Computed values

[r2SCAN] PdZrGe (Pnma), V_Ge^0 defect, Ge-rich growth conditions: unrelaxed defect formation energy = 3.60 eV, net magnetic moment change Δμ = 0.0 μB
[r2SCAN] ZrCoSi (Pnma), neutral Zr vacancy, Zr-rich: unrelaxed defect formation energy = 4.39 eV, net magnetic moment change Δμ = -2.4 μB
[r2SCAN] Zn2CuCa2P3 (P6_3/mmc), V_Zn^0 defect, Zn-rich growth conditions: unrelaxed defect formation energy = 1.48 eV, net magnetic moment change Δμ = 0.0 μB
[r2SCAN] VAg3O4 (C2/c), v_V^0 defect, V-rich growth conditions: unrelaxed defect formation energy = 14.71 eV, net magnetic moment change Δμ = 1 μB
[r2SCAN] V4CP2 (P-62m), neutral C vacancy, C-rich: unrelaxed defect formation energy = 2.04 eV
[r2SCAN] Hf7Ba2O16 (R-3), V_O^0 defect, O-rich growth conditions, 6c site at fractional coordinates (0, 0, 0.43): unrelaxed defect formation energy = 6.78 eV, net magnetic moment change Δμ = 0.0 μB